{"compound": "MoNi14Ga", "space_group": "P4/mmm", "method": "r2SCAN", "4p orbital population per Ga atom (occupied states)": 2.7, "centre of gravity of the occupied Ga 4p states with respect to the Fermi energy [eV]": -4.53}
{"compound": "monoclinic PdNiTi2", "space_group": "Pm, #6", "method": "r2SCAN", "3d orbital population per Ti atom (occupied states)": 2.9, "centre of gravity of the occupied Ti 3d states with respect to the Fermi energy [eV]": -1.91, "3d orbital population per Ni atom (occupied states)": 8.8, "centre of gravity of the occupied Ni 3d states with respect to the Fermi energy [eV]": -2.18, "4d orbital population per Pd atom (occupied states)": 9.1, "centre of gravity of the occupied Pd 4d states with respect to the Fermi energy [eV]": -4.30}
{"compound": "monoclinic Er2PrCs3Te6", "space_group": "C2/m, #12", "method": "r2SCAN+rVV10", "5p orbital population per Te atom (occupied states)": 4.8, "centre of gravity of the occupied Te 5p states with respect to the top of the valence band [eV]": -1.61}
{"compound": "trigonal TiHf2As3", "space_group": "P-3m1, #164", "method": "r2SCAN", "5d orbital population per Hf atom (occupied states)": 3.0, "3d orbital population per Ti atom (occupied states)": 2.9, "centre of gravity of the occupied Ti 3d states with respect to the Fermi energy [eV]": -2.42, "4s orbital population per As atom (occupied states)": 1.5, "centre of gravity of the occupied As 4s states with respect to the Fermi energy [eV]": -12.20, "4p orbital population per As atom (occupied states)": 3.9}
{"compound": "KTi8O16", "space_group": "P-1", "method": "r2SCAN+U", "3p orbital population per K atom (occupied states)": 6.0, "centre of gravity of the occupied K 3p states with respect to the Fermi energy [eV]": -14.25, "3d orbital population per Ti atom (occupied states)": 1.9, "centre of gravity of the occupied Ti 3d states with respect to the Fermi energy [eV]": -6.13, "2p orbital population per O atom (occupied states)": 4.9, "centre of gravity of the occupied O 2p states with respect to the Fermi energy [eV]": -5.43}
{"compound": "tetragonal Sn3AlPd4Sr2", "space_group": "P-4m2, #115", "method": "r2SCAN", "4d orbital population per Pd atom (occupied states)": 9.4, "centre of gravity of the occupied Pd 4d states with respect to the Fermi energy [eV]": -3.31, "3p orbital population per Al atom (occupied states)": 2.2, "centre of gravity of the occupied Al 3p states with respect to the Fermi energy [eV]": -2.69, "5s orbital population per Sn atom (occupied states)": 1.5, "centre of gravity of the occupied Sn 5s states with respect to the Fermi energy [eV]": -7.58}
{"compound": "TiTaFeIr", "space_group": "F-43m", "method": "r2SCAN", "3d orbital population per Ti atom (occupied states)": 2.8, "centre of gravity of the occupied Ti 3d states with respect to the Fermi energy [eV]": -2.66, "5d orbital population per Ta atom (occupied states)": 4.0, "centre of gravity of the occupied Ta 5d states with respect to the Fermi energy [eV]": -3.32, "3d orbital population per Fe atom (occupied states)": 6.9, "centre of gravity of the occupied Fe 3d states with respect to the Fermi energy [eV]": -2.21}
{"compound": "monoclinic Cu2Na2TeO6", "space_group": "C2/m, #12", "method": "r2SCAN+U", "3d orbital population per Cu atom (occupied states)": 9.2, "centre of gravity of the occupied Cu 3d states with respect to the top of the valence band [eV]": -3.17, "5s orbital population per Te atom (occupied states)": 0.7, "centre of gravity of the occupied Te 5s states with respect to the top of the valence band [eV]": -9.49, "5p orbital population per Te atom (occupied states)": 1.3, "centre of gravity of the occupied Te 5p states with respect to the top of the valence band [eV]": -5.51}